Calculated properties

## CaSnSiO5 (C2/c), (100) surface, ending in O over O and CaSnSiO, from the bulk band edges
hybrid DFT (HSE06) results
VBM depth below vacuum: 7.96 eV

## CaNiO3 (R-3c), (11-20) surface, 8.0 Å film
hybrid DFT (HSE06) results
VBM depth below vacuum: 7.41 eV

## barium platinate (BaPtO3) (Pnma), (0 1 1) slab
DFT (r2SCAN) results
VBM depth below vacuum: 3.51 eV

## HgGa2Se2 (R-3m), (0001) surface, ending in Se over Ga, from the bulk band edges
r2SCAN+rVV10 results
VBM depth below vacuum: 5.38 eV

## beta-ferric molybdate(1 0 0) surface, terminated by O over O and MoO, from the bulk band edges
hybrid DFT (HSE06) results
VBM depth below vacuum: 9.39 eV

## Cu2MnSiSe4(1 2 0) surface (Pmn21), terminated by CuSe over MnSe and Se, from the bulk band edges
DFT (r2SCAN) results
VBM depth below vacuum: 5.05 eV

## HgBeSe2(1 0 1) surface (I-42d), terminated by half a layer of Se over Hg, from the bulk band edges
hybrid DFT (HSE06) results
VBM depth below vacuum: 6.40 eV

## Ga2OCl4(0 1 0) surface (P-1)
r2SCAN+rVV10 results
VBM depth below vacuum: 8.16 eV